Computed values

1. RhIrO4 (Cmmm): DFT (r2SCAN) wavelength (dip in reflectance) 530 nm, reflectance (dip in reflectance) 22 %